At the r2SCAN + SOC level, mobile holes (h⁺) in NiMgYbH4 in P213, #198 (remark: The undoped crystal's own electrons and holes change the coefficient by 10 μV/K or more up to 10²⁰ per cm³ at 300 K, up to 10²¹ at 600 K and up to 10²¹ at 900 K, and the second set's often at heavier doping and lower temperature too. Those values, of which some even have their sign reversed, hang on the gap, and on giving electrons and holes the same relaxation time. r2SCAN usually makes a gap too narrow. HSE06 gives these bands a gap of 1.86 eV; The holes are so heavy that they may hop rather than move in bands, which the calculation assumes) shows a Seebeck coefficient at 900 K (doping 1e+18 per cm³) of -235 μV/K, a Seebeck coefficient at 900 K (doping 1e+19 per cm³) of -236 μV/K, a Seebeck coefficient at 900 K (doping 1e+20 per cm³) of -240 μV/K and a Seebeck coefficient at 900 K (doping 1e+21 per cm³) of -279 μV/K.

According to HSE06 + SOC, holes in NbIrSn in F-43m has a Seebeck coefficient at 900 K (doping 1e+18 per cm³) of 780 μV/K, a Seebeck coefficient at 900 K (doping 1e+19 per cm³) of 612 μV/K, a Seebeck coefficient at 900 K (doping 1e+20 per cm³) of 415 μV/K and a Seebeck coefficient at 900 K (doping 1e+21 per cm³) of 229 μV/K.

At the HSE06 + SOC level, negative charge carriers (e⁻) in Bi2P4O13 in C2/c, #15 shows a Seebeck coefficient at 900 K (doping 1e+18 per cm³) of -751 μV/K, a Seebeck coefficient at 900 K (doping 1e+19 per cm³) of -552 μV/K, a Seebeck coefficient at 900 K (doping 1e+20 per cm³) of -354 μV/K and a Seebeck coefficient at 900 K (doping 1e+21 per cm³) of -158 μV/K.

According to r2SCAN + SOC, mobile holes (h⁺) in cubic perovskite CdCsF3 in Pm-3m, #221 has a Seebeck coefficient at 900 K (doping 1e+18 per cm³) of 788 μV/K, a Seebeck coefficient at 900 K (doping 1e+19 per cm³) of 590 μV/K, a Seebeck coefficient at 900 K (doping 1e+20 per cm³) of 391 μV/K and a Seebeck coefficient at 900 K (doping 1e+21 per cm³) of 193 μV/K.

At the HSE06 + SOC level, negative charge carriers (e⁻) in Ba3GeO5 in I4/mcm, #140 shows a Seebeck coefficient at 900 K (doping 1e+18 per cm³) of -587 μV/K, a Seebeck coefficient at 900 K (doping 1e+19 per cm³) of -393 μV/K, a Seebeck coefficient at 900 K (doping 1e+20 per cm³) of -224 μV/K and a Seebeck coefficient at 900 K (doping 1e+21 per cm³) of -119 μV/K.

According to HSE06 + SOC, negative charge carriers (e⁻) in SrHfB2O6 in R-3, #148 has a Seebeck coefficient at 900 K (doping 1e+18 per cm³) of -772 μV/K, a Seebeck coefficient at 900 K (doping 1e+19 per cm³) of -574 μV/K, a Seebeck coefficient at 900 K (doping 1e+20 per cm³) of -377 μV/K and a Seebeck coefficient at 900 K (doping 1e+21 per cm³) of -185 μV/K.

According to HSE06 + SOC, negative charge carriers (e⁻) in UCdSr2O6 in P21/c, #14 (remark: The electrons are so heavy that they may hop rather than move in bands, which the calculation assumes) has a Seebeck coefficient at 900 K (doping 1e+18 per cm³) of -823 μV/K, a Seebeck coefficient at 900 K (doping 1e+19 per cm³) of -625 μV/K, a Seebeck coefficient at 900 K (doping 1e+20 per cm³) of -426 μV/K and a Seebeck coefficient at 900 K (doping 1e+21 per cm³) of -224 μV/K.

At the r2SCAN + SOC level, negative charge carriers (e⁻) in Pt3NdB in P4mm, #99 (remark: The undoped crystal's own electrons and holes change the coefficient by 10 μV/K or more up to 10²⁰ per cm³ at 300 K, up to 10²¹ at 600 K and up to 10²¹ at 900 K, and the second set's often at heavier doping and lower temperature too. Those values hang on the overlap, and on giving electrons and holes the same relaxation time. r2SCAN can close a real gap. In the DFT code and without spin-orbit coupling, HSE06 gives these bands no gap) shows a Seebeck coefficient at 900 K (doping 1e+18 per cm³) of -4 μV/K, a Seebeck coefficient at 900 K (doping 1e+19 per cm³) of -4 μV/K, a Seebeck coefficient at 900 K (doping 1e+20 per cm³) of -4 μV/K and a Seebeck coefficient at 900 K (doping 1e+21 per cm³) of -7 μV/K.

According to r2SCAN + SOC, negative charge carriers (e⁻) in PbCdK2 in Cmcm, #63 (remark: The undoped crystal's own electrons and holes change the coefficient by 10 μV/K or more up to 10¹⁸ per cm³ at 300 K, up to 10¹⁹ at 600 K and up to 10²⁰ at 900 K, and the second set's often at heavier doping and lower temperature too. Those values hang on the gap, and on giving electrons and holes the same relaxation time. r2SCAN usually makes a gap too narrow. HSE06 gives these bands a gap of 0.36 eV) has a Seebeck coefficient at 900 K (doping 1e+18 per cm³) of -97 μV/K, a Seebeck coefficient at 900 K (doping 1e+19 per cm³) of -109 μV/K, a Seebeck coefficient at 900 K (doping 1e+20 per cm³) of -174 μV/K and a Seebeck coefficient at 900 K (doping 1e+21 per cm³) of -90 μV/K.

At the HSE06 + SOC level, mobile holes (h⁺) in ordered Sr0.2Ca0.8O in C2/m, #12 shows a Seebeck coefficient at 900 K (doping 1e+18 per cm³) of 810 μV/K, a Seebeck coefficient at 900 K (doping 1e+19 per cm³) of 611 μV/K, a Seebeck coefficient at 900 K (doping 1e+20 per cm³) of 414 μV/K and a Seebeck coefficient at 900 K (doping 1e+21 per cm³) of 224 μV/K.

According to r2SCAN + SOC, mobile holes (h⁺) in skippenite (Bi2TeSe2) in R-3m, #166 (remark: The undoped crystal's own electrons and holes change the coefficient by 10 μV/K or more up to 10¹⁹ per cm³ at 300 K, up to 10²⁰ at 600 K and up to 10²⁰ at 900 K, and the second set's often at heavier doping and lower temperature too. Those values, of which some even have their sign reversed, hang on the gap, and on giving electrons and holes the same relaxation time. r2SCAN usually makes a gap too narrow. HSE06 gives these bands a gap of 0.19 eV) has a Seebeck coefficient at 900 K (doping 1e+20 per cm³) of 221 μV/K and a Seebeck coefficient at 900 K (doping 1e+21 per cm³) of 165 μV/K.

According to HSE06 + SOC, mobile holes (h⁺) in InAuHf in F-43m, #216 has a Seebeck coefficient at 900 K (doping 1e+18 per cm³) of -169 μV/K, a Seebeck coefficient at 900 K (doping 1e+19 per cm³) of 35 μV/K, a Seebeck coefficient at 900 K (doping 1e+20 per cm³) of 295 μV/K and a Seebeck coefficient at 900 K (doping 1e+21 per cm³) of 132 μV/K.

According to HSE06 + SOC, negative charge carriers (e⁻) in CuLa3GeS7 in P63, #173 has a Seebeck coefficient at 900 K (doping 1e+18 per cm³) of -654 μV/K, a Seebeck coefficient at 900 K (doping 1e+19 per cm³) of -456 μV/K, a Seebeck coefficient at 900 K (doping 1e+20 per cm³) of -260 μV/K and a Seebeck coefficient at 900 K (doping 1e+21 per cm³) of -88 μV/K.

According to r2SCAN + SOC, mobile holes (h⁺) in ordered GaAs0.25P0.75 in P-43m, #215 has a Seebeck coefficient at 900 K (doping 1e+18 per cm³) of 665 μV/K, a Seebeck coefficient at 900 K (doping 1e+19 per cm³) of 468 μV/K, a Seebeck coefficient at 900 K (doping 1e+20 per cm³) of 276 μV/K and a Seebeck coefficient at 900 K (doping 1e+21 per cm³) of 114 μV/K.

At the HSE06 + SOC level, electrons in Mg2HgZnSe4 in I-42m shows a Seebeck coefficient at 900 K (doping 1e+18 per cm³) of -407 μV/K, a Seebeck coefficient at 900 K (doping 1e+19 per cm³) of -218 μV/K and a Seebeck coefficient at 900 K (doping 1e+20 per cm³) of -78 μV/K.

At the r2SCAN + SOC level, mobile holes (h⁺) in YCd4O10B3 in Cm, #8 shows a Seebeck coefficient at 900 K (doping 1e+18 per cm³) of 789 μV/K, a Seebeck coefficient at 900 K (doping 1e+19 per cm³) of 590 μV/K, a Seebeck coefficient at 900 K (doping 1e+20 per cm³) of 393 μV/K and a Seebeck coefficient at 900 K (doping 1e+21 per cm³) of 200 μV/K.

According to r2SCAN + SOC, negative charge carriers (e⁻) in Zn6Ba3Si4TeO20 in C2/m, #12 has a Seebeck coefficient at 900 K (doping 1e+18 per cm³) of -532 μV/K, a Seebeck coefficient at 900 K (doping 1e+19 per cm³) of -335 μV/K and a Seebeck coefficient at 900 K (doping 1e+20 per cm³) of -152 μV/K.

According to HSE06 + SOC, holes in Na3Bi in Fm-3m has a Seebeck coefficient at 900 K (doping 1e+18 per cm³) of -83 μV/K, a Seebeck coefficient at 900 K (doping 1e+19 per cm³) of -49 μV/K, a Seebeck coefficient at 900 K (doping 1e+20 per cm³) of 170 μV/K and a Seebeck coefficient at 900 K (doping 1e+21 per cm³) of 114 μV/K.

According to r2SCAN + SOC, holes in clinoenstatite (MgSiO3) in P21/c (remark: The holes are so heavy that they may hop rather than move in bands, which the calculation assumes) has a Seebeck coefficient at 900 K (doping 1e+18 per cm³) of 804 μV/K, a Seebeck coefficient at 900 K (doping 1e+19 per cm³) of 605 μV/K, a Seebeck coefficient at 900 K (doping 1e+20 per cm³) of 407 μV/K and a Seebeck coefficient at 900 K (doping 1e+21 per cm³) of 208 μV/K.

According to r2SCAN + SOC, negative charge carriers (e⁻) in Ge3F8 in P21/c, #14 has a Seebeck coefficient at 900 K (doping 1e+18 per cm³) of -733 μV/K, a Seebeck coefficient at 900 K (doping 1e+19 per cm³) of -535 μV/K, a Seebeck coefficient at 900 K (doping 1e+20 per cm³) of -337 μV/K and a Seebeck coefficient at 900 K (doping 1e+21 per cm³) of -140 μV/K.

According to r2SCAN + SOC, electrons in Bi2B8O15 in P-1 (remark: The electrons are so heavy that they may hop rather than move in bands, which the calculation assumes) has a Seebeck coefficient at 900 K (doping 1e+18 per cm³) of -776 μV/K, a Seebeck coefficient at 900 K (doping 1e+19 per cm³) of -577 μV/K, a Seebeck coefficient at 900 K (doping 1e+20 per cm³) of -378 μV/K and a Seebeck coefficient at 900 K (doping 1e+21 per cm³) of -178 μV/K.

According to r2SCAN + SOC, holes in BaCdGe in P63/mmc (remark: The undoped crystal's own electrons and holes change the coefficient by 10 μV/K or more up to 10²⁰ per cm³ at 300 K, up to 10²⁰ at 600 K and up to 10²⁰ at 900 K, and the second set's often at heavier doping and lower temperature too. Those values, of which some even have their sign reversed, hang on the overlap, and on giving electrons and holes the same relaxation time. r2SCAN can close a real gap. HSE06 gives these bands no gap) has a Seebeck coefficient at 900 K (doping 1e+19 per cm³) of 0 μV/K, a Seebeck coefficient at 900 K (doping 1e+20 per cm³) of 16 μV/K and a Seebeck coefficient at 900 K (doping 1e+21 per cm³) of 55 μV/K.